Computed values

Task: estimate the r2SCAN+rVV10 result for Ba$_{3}$LaScS$_{6}$ (R-3c).
Answer: formation energy -2.48 eV/atom

Q: What does r²SCAN give for MgPd$_{6}$Cu$_{5}$ (Immm)?
A: The formation energy is -0.26 eV/atom.